| compound | space group | case | method | result |
|---|---|---|---|---|
| V5Se4 | I4/m | pressure: 8 GPa | PBEsol+DMFT | maximum long-time d-shell magnetic moment in the paramagnetic phase 0.294 Bohr magnetons; maximum equal-time d-shell moment 1.887 Bohr magnetons; mass enhancement m*/m 1.345 |
| Ba4SiAt4 | C2/m | - | r2SCAN+rVV10 | E_hull 9 meV per atom; density ρ 5.42 g/cc; E_form (SOC) -1.309 eV/atom |